r2SCAN predicts that Eu6TeO12 (R-3) has an electrons per atom (filled shells, Te 5p) of 1.3, a band centre from the valence band top (filled shells, Te 5p) of -5.93 eV, an electrons per atom (filled shells, O 2p) of 4.8 and a band centre from the valence band top (filled shells, O 2p) of -2.67 eV.

r²SCAN+rVV10 gives Sr₂CdP₂ (Cmc2₁, #36) an electrons per atom (filled shells, Cd 4d) of 10, a band centre from the valence band top (filled shells, Cd 4d) of -8.59 eV, an electrons per atom (filled shells, P 3p) of 4.8 and a band centre from the valence band top (filled shells, P 3p) of -1.58 eV.

r2SCAN gives Mg₁₄GaBi (Amm2, #38) an electrons per atom (filled shells, Ga 4s) of 1.8, a band centre from the Fermi level (filled shells, Ga 4s) of -5.81 eV, an electrons per atom (filled shells, Ga 4p) of 3.1, a band centre from the Fermi level (filled shells, Ga 4p) of -2.78 eV, an electrons per atom (filled shells, Bi 6s) of 1.9 and a band centre from the Fermi level (filled shells, Bi 6s) of -11.45 eV.

r2SCAN predicts that Yb₂RuB₆ (Pbam, #55) has an electrons per atom (filled shells, B 2p) of 2.4 and a band centre from the Fermi level (filled shells, B 2p) of -3.90 eV.

r2SCAN gives thortveitite-type Lu₂Si₂O₇ an electrons per atom (filled shells, O 2p) of 5.1 and a band centre from the valence band top (filled shells, O 2p) of -2.40 eV.

r²SCAN+rVV10 gives PdTeBrCl (P-1, #2) an electrons per atom (filled shells, Br 4p) of 5.3, a band centre from the valence band top (filled shells, Br 4p) of -2.66 eV, an electrons per atom (filled shells, Cl 3p) of 5.4 and a band centre from the valence band top (filled shells, Cl 3p) of -2.68 eV.

r2SCAN gives Y₂Sc₃Ru₂ (C2/m, #12) an electrons per atom (filled shells, Y 4d) of 2.0, a band centre from the Fermi level (filled shells, Y 4d) of -1.76 eV, an electrons per atom (filled shells, Sc 3d) of 1.7, a band centre from the Fermi level (filled shells, Sc 3d) of -1.75 eV, an electrons per atom (filled shells, Ru 4d) of 7.6 and a band centre from the Fermi level (filled shells, Ru 4d) of -2.17 eV.

r²SCAN+rVV10 gives Tl₂PtBr₄Cl₂ (C2/m, #12) an electrons per atom (filled shells, Tl 6s) of 2.0, a band centre from the valence band top (filled shells, Tl 6s) of -3.04 eV, an electrons per atom (filled shells, Tl 6p) of 0.8, an electrons per atom (filled shells, Pt 5d) of 8.2, a band centre from the valence band top (filled shells, Pt 5d) of -3.53 eV and an electrons per atom (filled shells, Br 4p) of 5.2.